DFT results

| Formula | Space group | Method | Birefringence at 589 nm (if below the direct band gap) | Refractive index at 589 nm (for photon energies below the direct gap) |
|---|---|---|---|---|
| Be<sub>2</sub>Si<sub>5</sub>H<sub>10</sub> | P-1 | r²SCAN with independent particles and HSE06's gap, at 589 nm | 0.485 | 2.00 |